Calculated properties

VPt9Ga2 [P4/mmm, No. 123] was studied in r2SCAN+SOC, where its total spin magnetisation (μ₀M_spin) equals 0.06 T. Within r2SCAN+SOC, TiNi14Zn [P4/mmm, No. 123] is found to have a total spin magnetisation (μ₀M_spin) of 0.52 T. WCrNiIr [Pmmm] was studied in r2SCAN+SOC, where its total spin magnetisation (μ₀M_spin) equals 0.22 T. sodium gadolinium fluoride (NaGdF4) [I41/amd, No. 141] was studied in r2SCAN+SOC, where its total spin magnetisation (μ₀M_spin) equals 1.00 T. Sc2Ru3Ga [R-3m, No. 166] was studied in r2SCAN+SOC, where its total spin magnetisation (μ₀M_spin) equals 0.22 T. MnRhPd14 [Amm2, No. 38] was studied in r2SCAN+SOC, where its total spin magnetisation (μ₀M_spin) equals 0.54 T. PbZnMnF6 [P-31c] was studied in r2SCAN+SOC, where its total spin magnetisation (μ₀M_spin) equals 0.43 T. Ti3Mn2Ir [P4/mmm, No. 123] was studied in r2SCAN+SOC, where its total spin magnetisation (μ₀M_spin) equals 0.10 T. Within r2SCAN+SOC, Mg4CoSn [Immm, No. 71] is found to have a total spin magnetisation (μ₀M_spin) of 0.10 T. CrZrSe3 [R-3] was studied in r2SCAN+SOC, where its total spin magnetisation (μ₀M_spin) equals 0.41 T. MnCoP [Pnma, No. 62] was studied in r2SCAN+SOC, where its total spin magnetisation (μ₀M_spin) equals 1.08 T. Measurements on MnCoP (Pnma) find a saturation moment per atom of 1 μB (approximate). Pd14PtIn [Amm2, No. 38] was studied in r2SCAN+SOC, where its total spin magnetisation (μ₀M_spin) equals 0.21 T. NiCu [Pnma, No. 62] was studied in r2SCAN+SOC, where its total spin magnetisation (μ₀M_spin) equals 0.26 T. Within r2SCAN+SOC, Hf2Co3Zn [R-3m, No. 166] is found to have a total spin magnetisation (μ₀M_spin) of 0.44 T. Within r2SCAN+SOC, Co5Ru [Amm2, No. 38] is found to have a total spin magnetisation (μ₀M_spin) of 1.64 T. Within r2SCAN+SOC, HfTiMnIn [P4mm, No. 99] is found to have a total spin magnetisation (μ₀M_spin) of 0.13 T. Within r2SCAN+SOC, Ni2Pd6Pt [C2/m, No. 12] is found to have a total spin magnetisation (μ₀M_spin) of 0.38 T. Within r2SCAN+SOC, Ni12AlGe3 [P4/mmm, No. 123] is found to have a total spin magnetisation (μ₀M_spin) of 0.11 T. Within r2SCAN+SOC, La3Ni2Pt7 [R-3m, No. 166] is found to have a total spin magnetisation (μ₀M_spin) of 0.07 T. Within r2SCAN+SOC, V3P2 [P4/m, No. 83] is found to have a total spin magnetisation (μ₀M_spin) of 0.16 T. FePd4Pt3 [Pmmn] was studied in r2SCAN+SOC, where its total spin magnetisation (μ₀M_spin) equals 0.54 T. Within r2SCAN+SOC, FeNi2Pd8 [C2/m, No. 12] is found to have a total spin magnetisation (μ₀M_spin) of 0.59 T. Within r2SCAN+SOC, Fe2AuO [Ima2, No. 46] is found to have a total spin magnetisation (μ₀M_spin) of 1.51 T. MnNiCu2 [I4/mmm, No. 139] was studied in r2SCAN+SOC, where its total spin magnetisation (μ₀M_spin) equals 1.08 T. Within r2SCAN+SOC, Fe3NiPt4 [Pmma, No. 51] is found to have a total spin magnetisation (μ₀M_spin) of 1.27 T. Ni2RhZn [I4/mmm, No. 139] was studied in r2SCAN+SOC, where its total spin magnetisation (μ₀M_spin) equals 0.36 T. Within r2SCAN+SOC, NiRhPd2 [Cm, No. 8] is found to have a total spin magnetisation (μ₀M_spin) of 0.56 T. MnPdAsO6 [C2/c, No. 15] was studied in r2SCAN+SOC, where its total spin magnetisation (μ₀M_spin) equals 0.51 T. ZnTi2Se4 [Fd-3m, No. 227] was studied in r2SCAN+SOC, where its total spin magnetisation (μ₀M_spin) equals 0.15 T. Within r2SCAN+SOC, Fe6Si [R-3m] is found to have a total spin magnetisation (μ₀M_spin) of 2.16 T. Y3Co2Ni [P4/mmm, No. 123] was studied in r2SCAN+SOC, where its total spin magnetisation (μ₀M_spin) equals 0.12 T. Within r2SCAN+SOC, C14H26MnO20S2 [P-1, No. 2] is found to have a total spin magnetisation (μ₀M_spin) of 0.10 T.